With DFT-PBEsol, we obtain for rhombohedral Ni₃MnHf₂ (R3̄m, no. 166) (remark: another spin order may be lower) a net moment per formula unit of 2.39 μB.
With r2SCAN+rVV10, we obtain for orthorhombic YSr₂S₃ (Immm, no. 71) a net magnetic moment of 0.00 μB/formula unit.
Calculations on monoclinic CoNi (P2/m, no. 10) with hybrid DFT (HSE06) (remark: another spin order may be lower) yield a total magnetic moment per formula unit of 2.77 μB.
With DFT (r2SCAN), we obtain for GaAlSi2O6 (P1) a net moment of 0.00 μB/formula unit.
With DFT (r2SCAN), we obtain for tetragonal Al₂Zn₄TiSc (P4/mmm, no. 123) (remark: another spin order may be lower) a total spin moment of 1.00 μB/formula unit.
Calculations on tetragonal lanthanum orthoniobate with hybrid DFT (HSE06) yield a magnetic moment per formula unit of 0.00 μB.
With r2SCAN+U, we obtain for rhombohedral IrNiF₆ (R3̄, no. 148) a net magnetic moment of 3.00 μB/formula unit.
With DFT (r2SCAN), we obtain for orthorhombic silver monofluoride (AgF) (Cmcm, no. 63) a net moment per formula unit of 0.00 μB.